First-principles data

Crystal & Symmetry & Case & Functional & Remark & Result & observed \\
\hline
Tl2MgBr2Cl2 & I4/mmm & - & DFT-PBEsol & - & lowest zone-centre optic mode frequency (negative when imaginary) 23.20 cm^-1; relative permittivity ε$_r$ (electronic contribution, averaged over directions) 4.370; n$_∞$ (orientational average) 2.091; Δn (n$_e$ − n$_o$) -0.005 & - \\
delafossite ScCuO2 & R-3m & - & DFT-r2SCAN & - & lowest zone-centre optic mode frequency (negative when imaginary) 138.0 cm^-1; relative permittivity ε$_r$ (electronic contribution, averaged over directions) 5.511; n$_∞$ (orientational average) 2.348; Δn (n$_e$ − n$_o$) -0.190 & - \\
Zr$_2$NiRu & #26 & - & MACE-MPA-0 (machine-learned potential) & - & lowest zone-centre optic mode frequency (negative when imaginary) 67.83 cm^-1 & - \\
Cu₂GeS₃TeZn & Cm & [001], [010] shear strain component = +1.5% & DFT-r2SCAN & - & lowest zone-centre optic mode frequency (negative when imaginary) 71.79 cm^-1 & - \\
ordered Hf$_{0.5}$Zr$_{0.5}$O$_2$ & #88 & -0.5% (001) biaxial strain & DFT-PBEsol & - & lowest zone-centre optic mode frequency (negative when imaginary) 88.70 cm^-1; relative permittivity ε$_r$ (electronic contribution, averaged over directions) 5.361; n$_∞$ (orientational average) 2.315; Δn (n$_e$ − n$_o$) -0.104 & - \\
Zr$_3$GeO$_8$ & #47 & - & SevenNet-0 (machine-learned potential) & - & lowest zone-centre optic mode frequency (negative when imaginary) 57.74 cm^-1 & - \\
CsAcTeSe & #160 & uniaxial strain ∥ [11-20]: -1% & DFT-PBEsol & - & lowest zone-centre optic mode frequency (negative when imaginary) 46.97 cm^-1; relative permittivity ε$_r$ (electronic contribution, averaged over directions) 5.564; n$_∞$ (orientational average) 2.359 & - \\
VMoSSe₃ & P3m1, trigonal & - & r2SCAN+D3(BJ) & - & lowest zone-centre optic mode frequency (negative when imaginary) 26.29 cm^-1 & - \\
AgAl$_2$S$_3$I & #8 & in the unit cell of AgGa$_2$S$_3$I & DFT-PBEsol & - & lowest zone-centre optic mode frequency (negative when imaginary) 28.37 cm^-1 & - \\
NbMoCN & #160 & pressure: 2.5 GPa & DFT-HSE06 & - & lowest zone-centre optic mode frequency (negative when imaginary) 171.8 cm^-1 & - \\
WFe$_3$Si$_2$ & #123 & uniaxial strain ∥ [100]: +1.5% & DFT-r2SCAN & - & lowest zone-centre optic mode frequency (negative when imaginary) 128.8 cm^-1 & - \\
HfZrNbTe$_6$ & #156 & - & rVV10 & - & lowest zone-centre optic mode frequency (negative when imaginary) 20.39 cm^-1 & - \\
CsInO2 & R3m & - & PET-OMAD-S+D3(BJ) (machine-learned potential) & - & lowest zone-centre optic mode frequency (negative when imaginary) 60.05 cm^-1 & - \\
Ba₂LaRuO₆ & R3̄ & +2% uniaxial deformation along [112̄0] & PET-OMat-S (machine-learned potential) & not the ground state & lowest zone-centre optic mode frequency (negative when imaginary) 36.10 cm^-1 & - \\
SnSiS$_2$Se$_2$ & #5 & - & DFT-r2SCAN & - & lowest zone-centre optic mode frequency (negative when imaginary) 56.14 cm^-1; directionally averaged lattice thermal conductivity κ$_L$ at 300 K 3.615 W/mK; average lattice thermal conductivity of the isotopically pure crystal at 300 K 3.698 W/mK & - \\
Ga$_2$O$_3$ & #61 & - & DFT-PBEsol & - & lowest zone-centre optic mode frequency (negative when imaginary) 86.88 cm^-1; relative permittivity ε$_r$ (electronic contribution, averaged over directions) 4.570; n$_∞$ (orientational average) 2.138 & Ga2O3 (C2/m): refractive index = 1.92 (at 589 nm); Ga2O3 (β, C2/m): electronic permittivity = 3.57 \\
Rb2Cu2TeSe & Amm2 & - & r2SCAN+D3(BJ) & - & lowest zone-centre optic mode frequency (negative when imaginary) 17.30 cm^-1; relative permittivity ε$_r$ (electronic contribution, averaged over directions) 4.426; n$_∞$ (orientational average) 2.104 & - \\
Li$_4$NI & #129 & - & PET-MAD-S 1.6+D3(BJ) (machine-learned potential) & - & lowest zone-centre optic mode frequency (negative when imaginary) -249.7 cm^-1 & - \\
Rb$_3$CdH$_5$ & #140 & +0.8% (001) biaxial strain & DFT-PBEsol & - & lowest zone-centre optic mode frequency (negative when imaginary) 33.83 cm^-1; relative permittivity ε$_r$ (electronic contribution, averaged over directions) 3.219; n$_∞$ (orientational average) 1.794; Δn (n$_e$ − n$_o$) 0.027 & - \\
La$_2$Hf$_2$O$_5$Se$_2$ & #139 & - & DFT-r2SCAN & - & lowest zone-centre optic mode frequency (negative when imaginary) 44.82 cm^-1; relative permittivity ε$_r$ (electronic contribution, averaged over directions) 5.221; n$_∞$ (orientational average) 2.285; Δn (n$_e$ − n$_o$) -0.116 & - \\
BaMgRh$_2$N$_2$ & #123 & - & SG4 & - & lowest zone-centre optic mode frequency (negative when imaginary) -99.04 cm^-1 & - \\
KRbNa$_2$Se$_2$ & #99 & - & PET-OMat-S+D3(BJ) (machine-learned potential) & - & lowest zone-centre optic mode frequency (negative when imaginary) 69.63 cm^-1; directionally averaged lattice thermal conductivity κ$_L$ at 300 K 1.558 W/mK; lattice thermal conductivity perpendicular to the c axis at 300 K 1.774 W/mK; κ$_L$ along the c axis at 300 K 1.126 W/mK; average lattice thermal conductivity of the isotopically pure crystal at 300 K 1.568 W/mK & - \\
ordered InAs$_{0.4}$P$_{0.6}$ & #160 & - & DFT-PBEsol & - & lowest zone-centre optic mode frequency (negative when imaginary) 33.73 cm^-1 & - \\
Zr$_2$TaNbGe$_2$ & #71 & - & PET-OMat-S (machine-learned potential) & - & lowest zone-centre optic mode frequency (negative when imaginary) 108.5 cm^-1 & - \\